Compound	Symmetry	Theory	Result
AuBiTe	P213	GGA-PBEsol	cell volume V 325.5 Å³; number of atoms in the cell 12
O3 Pb1 Sr1	C2/m, monoclinic	vdW-DF	unit cell volume 363.2 Å³; number of formula units Z 4
Ag2AlBSe4	I-4	r2SCAN meta-GGA	volume of the unit cell (16 atoms) 349.0 Å³
Ga4SeTe5	R-3m	DFT-LDA	cell volume (hexagonal axes) 739.8 Å³; number of formula units Z 3